DFT results

* tetragonal Cu2YGe2 (space group I4/mmm): r2SCAN+rVV10 volume of the unit cell 165.0 Å³, number of atoms in the cell 10
* monoclinic VLaOSe2 (space group C2/m): SevenNet-l3i5 (machine-learned potential) unit-cell volume (Z = 4) 400.1 Å³
* orthorhombic Ga2Au2HfBa (space group Amm2): PBEsol unit cell volume 266.9 Å³, number of atoms in the cell 12
* orthorhombic AlB3N4 (space group Imm2): PET-OMAD-S+D3(BJ) (machine-learned potential) unit cell volume 163.1 Å³, number of atoms in the cell 16
* cubic GaLiAu (space group F-43m): PBEsol unit cell volume 217.0 Å³, number of formula units Z 4
* tetragonal InSc2N3 (space group P4/mmm): r2SCAN cell volume V 141.9 Å³, number of formula units Z 2
* trigonal ordered K0.5Na0.5Br (space group P-3m1): PET-OMAD-S (machine-learned potential) unit-cell volume (4 atoms) 121.5 Å³, volume per atom 30.38 Å³
* tetragonal NiRuGe2 (space group P4/mmm): MACE-MPA-0 (machine-learned potential) unit cell volume 53.70 Å³, number of atoms in the cell 4, volume per atom 13.42 Å³
* HfSiO4 (space group I41md): LDA unit cell volume 237.9 Å³, number of formula units Z 4
* CdRuNi2C (space group P4/mmm): MACE-MPA-0 (machine-learned potential) unit-cell volume 61.34 Å³, number of formula units Z 1
* tetragonal TaScBa2O6 (space group P4/mmm): SevenNet-l3i5 (machine-learned potential) unit cell volume 144.6 Å³, number of formula units Z 1
* rhombohedral NiGeO3 (space group R-3): MACE-MPA-0 (machine-learned potential) cell volume (hexagonal axes, 30 atoms) 299.5 Å³
* tetragonal Mo2TaO6 (space group P4_2nm): r2SCAN+U conventional cell volume (Z = 2) 213.1 Å³, volume per atom 11.84 Å³
* Co10MoWSi8 (space group I4/mmm): r2SCAN (remark: doubtful) unit cell volume 437.2 Å³, number of formula units Z 2, volume per atom 10.93 Å³
* GaBPSb (space group R3m): PBE+D3(BJ) cell volume (hexagonal axes, Z = 3) 228.3 Å³, volume per atom 19.03 Å³
* monoclinic MoTa2N5 (space group P2/c): r2SCAN volume of the conventional unit cell (32 atoms) 401.6 Å³
* CsNpBr6 (space group P-31c): r2SCAN+U cell volume 671.4 Å³, number of formula units Z 2
* Fr4AuBr3 (space group Cmmm): PBEsol unit cell volume 778.3 Å³, number of formula units Z 2, volume per atom 48.64 Å³
* Ba6Ge2Br3Cl (space group C2/m): r2SCAN+rVV10 volume of the unit cell 913.4 Å³, number of formula units Z 2
* monoclinic Pt4S3Se4Te (space group Cm): PBE+D3(BJ) unit cell volume 489.1 Å³, number of atoms in the cell 24
* tetragonal InPt7Si2 (space group I4/mmm): r2SCAN volume of the unit cell (20 atoms) 314.8 Å³, volume per atom 15.74 Å³
* orthorhombic ordered GaP0.5As0.5 (space group Pmn2_1): r2SCAN cell volume 171.6 Å³, number of atoms in the cell 8
* zinc-blende ZnSe (space group F-43m): r2SCAN unit cell volume 180.4 Å³, number of atoms in the cell 8
* tetragonal RhCs2F4Cl2 (space group I4/mmm): HSE06 cell volume V (18 atoms) 450.6 Å³
* monoclinic GaIn5As2N4 (space group Cm): LDA volume of the unit cell (24 atoms) 432.0 Å³
* WTiC2 (space group R-3m): r2SCAN cell volume V (hexagonal axes, 12 atoms) 122.3 Å³, volume per atom 10.19 Å³
* cubic ordered AlSb0.25As0.75 (space group P-43m): PBEsol+D3(BJ) unit cell volume (8 atoms) 190.2 Å³
* monoclinic Sn3MgSr3 (space group C2/m): r2SCAN cell volume 917.3 Å³, number of atoms in the cell 28, volume per atom 32.76 Å³
* rhombohedral Ba3NaS3Br (space group R3m): r2SCAN unit cell volume (hexagonal axes) 778.6 Å³, number of atoms in the cell 24, volume per atom 32.44 Å³
* Hf4Zr2InBi2 (space group Amm2): r2SCAN cell volume V 416.0 Å³, number of formula units Z 2, volume per atom 23.11 Å³
* tetragonal YC2 (space group I4/mmm): r2SCAN unit cell volume 83.58 Å³, number of atoms in the cell 6, volume per atom 13.93 Å³
* monoclinic Zn2BiBa3KGe3O14 (space group P2_1): r2SCAN volume of the conventional unit cell (Z = 2) 807.4 Å³